According to r2SCAN+SOC, yttrium pentaphosphide [No. 11] (remark: The undoped crystal's own electrons and holes change the coefficient by 10 μV/K or more up to 10¹⁹ per cm³ at 600 K and up to 10²⁰ at 900 K, and the second set's often at heavier doping and lower temperature too. Those values, of which some even have their sign reversed, hang on the gap, and on giving electrons and holes the same relaxation time. r2SCAN usually makes a gap too narrow. HSE06 gives these bands a gap of 0.70 eV) has a undoped Seebeck coefficient (best conducting, 600 K) of -124 μV/K, a undoped Seebeck coefficient (best conducting, 900 K) of -120 μV/K, a undoped Seebeck coefficient (second, 300 K) of -374 μV/K, a undoped Seebeck coefficient (second, 600 K) of -255 μV/K and a undoped Seebeck coefficient (second, 900 K) of -213 μV/K.
According to r2SCAN+rVV10, Ca3Ni [Cmcm] has a plasma frequency of 2.57 eV, a rms Fermi velocity of 3.80 ×10⁵ m/s, a resistivity times mean free path of 30.3 ×10⁻¹⁶ Ω m², a lowest plasma frequency of 2.04 eV, a highest plasma frequency of 3.11 eV and a resistivity times mean free path along best axis of 22.2 ×10⁻¹⁶ Ω m².
At the r2SCAN level, the P(Se)–V(W) complex in 2H-tungsten(IV) selenide (remark: P_Se–v_W(-3) may not be converged; P_Se–v_W can rearrange into a lower defect) shows a binding energy (positive if they attract) (P_Se(-1) + v_W(-2) → P_Se–v_W(-3)) of -0.55 eV.
According to r2SCAN, LaHfPt [P4/nmm] has a reflectance (450 nm) of 47 %, a reflectance (550 nm) of 50 %, a reflectance (633 nm) of 52 % and a reflectance (650 nm) of 52 %.
At the r2SCAN with HSE06 band edges level, Al(i) in magnesium aluminum oxide spinel (remark: further charges may be stable) shows a unpaired electrons (charge +3) of 0.00, a unpaired electrons (charge +2) of 1 and a unpaired electrons (charge +1) of 0.00.
According to r2SCAN, TiVS2 (titanium vanadium sulfide) [No. 51] has a reflectance (450 nm) of 34 %, a reflectance (550 nm) of 39 %, a reflectance (633 nm) of 42 % and a reflectance (650 nm) of 42 %.
At the r2SCAN shifted to the HSE06 gap level, Ag2PdO2 (silver palladium oxide) [No. 12] shows a refractive index at long wavelengths of 3.15, an electronic permittivity of 9.91, a refractive index at 589 nm of 4.10, a birefringence at long wavelengths of 0.189, a birefringence at 589 nm of 0.705 and an onset of direct absorption at 1 per μm of 1.94 eV.
At the GFN1-xTB (tight binding) level, Ga8P7As [No. 156] shows a volume of 22.7 Å³ per atom.
According to r2SCAN+SOC, CdCu2SiTe2Se2 [No. 42] (remark: The undoped crystal's own electrons and holes change the coefficient by 10 μV/K or more up to 10¹⁸ per cm³ at 600 K and up to 10¹⁹ at 900 K, and the second set's often at heavier doping and lower temperature too. Those values, of which some even have their sign reversed, hang on the gap, and on giving electrons and holes the same relaxation time. r2SCAN usually makes a gap too narrow. HSE06 gives these bands a gap of 1.08 eV) has a undoped Seebeck coefficient (a, 300 K) of -260 μV/K, a undoped Seebeck coefficient (a, 600 K) of -181 μV/K, a undoped Seebeck coefficient (a, 900 K) of -137 μV/K, a undoped Seebeck coefficient (b, 300 K) of -816 μV/K, a undoped Seebeck coefficient (b, 600 K) of -434 μV/K and a undoped Seebeck coefficient (b, 900 K) of -293 μV/K.
At the r2SCAN+rVV10 level, C24H26Br2Si2 [No. 2] shows an elastic constant (C44) of 4.1 GPa, an elastic constant (C55) of 4.7 GPa, an elastic constant (C66) of 6.8 GPa, an elastic constant (C14) of -0.8 GPa, an elastic constant (C15) of -4.3 GPa and an elastic constant (C16) of 4.1 GPa.
At the r2SCAN level, B2SO6 [No. 72] shows an elastic constant (C11) of 146 GPa, an elastic constant (C12) of 4.1 GPa, an elastic constant (C13) of 5.6 GPa, an elastic constant (C22) of 186 GPa, an elastic constant (C23) of 90.6 GPa and an elastic constant (C33) of 257 GPa.
According to r2SCAN+D4, ZrO4Se [No. 19] (remark: without LO-TO splitting) has a highest zone-center phonon frequency of 880 cm⁻¹.
At the rVV10 level, W2Se3Te [No. 10] shows a volume of 22.7 Å³ per atom.
At the r2SCAN+U level, neutral V(O) in W3O8 (tungsten oxide) [No. 55] (Wyckoff site 4g, x = 0.11, y = 0.99, z = 0, oxygen-rich environment) shows a unrelaxed formation energy of 5.52 eV and a change of net moment of 0.1 μB.
According to r2SCAN, Ca2Au3Ga [Cm] has a plasma frequency of 4.21 eV, a rms Fermi velocity of 5.33 ×10⁵ m/s, a resistivity times mean free path of 16.6 ×10⁻¹⁶ Ω m², a lowest plasma frequency of 3.35 eV, a highest plasma frequency of 5.04 eV and a resistivity times mean free path along best axis of 12.1 ×10⁻¹⁶ Ω m².
At the r2SCAN+U+rVV10 level, CrNpCl6 (chromium neptunium chloride) [No. 12] shows a sizes of spin moments (with spin-orbit coupling, Cr) of 2.91 μB, a sizes of spin moments (with spin-orbit coupling, Np) of 3.39 μB and a net spin moment (with spin-orbit coupling) of 6.88 μB per formula unit.
At the r2SCAN level, CsUIrO6 (cesium uranium iridium oxide) [No. 74] shows a computed band gap of 0.08 eV.
According to r2SCAN+rVV10, La6Sn2NF [Fm-3m] has a volume of 26.2 Å³ per atom.
At the r2SCAN level, Al substituting for Ge or Si at the NiSi0.5Ge0.5(010)/Si0.5Ge0.5(001) interface (0.81×10¹⁴ cm⁻²) (remark: an idealized interface; this method failed its lab check) shows a segregation energy (from the interior of Si0.5Ge0.5) of -1.28 eV and a segregation energy (from the interior of NiSi0.5Ge0.5) of 0.00 eV.
According to r2SCAN, Ag2TeS3 [No. 9] has an energy above hull of 0.0 meV/atom, a cohesive energy of 2.90 eV/atom, a density of 5.14 g/cm³ and a formation energy with spin-orbit coupling of -0.083 eV/atom.
According to r2SCAN+rVV10, chalcopyrite lithium gallium ditelluride has a bulk modulus of 31 GPa.
According to r2SCAN+U shifted to the HSE06 gap, CaZrV2O7 (calcium zirconium vanadium oxide) [No. 5] has a computed onset above band gap of 0.20 eV, an onset of direct absorption at 10 per μm of 2.58 eV, a direct absorption at 589 nm of 0.00 per μm and an efficiency of an ideal solar cell 0.5 μm thick by direct absorption of 10.4 %.
According to r2SCAN, RbHgRu2O8 (rubidium mercury ruthenium oxide) [No. 12] has a net magnetic moment of 0.00 μB per atom.
According to r2SCAN, Ag4Au2Bi intermetallic [No. 63] has a root-mean-square Fermi velocity of 8.87 10⁵ m/s, a plasma frequency along a of 5.61 eV, a plasma frequency along b of 5.36 eV and a plasma frequency along c of 6.35 eV.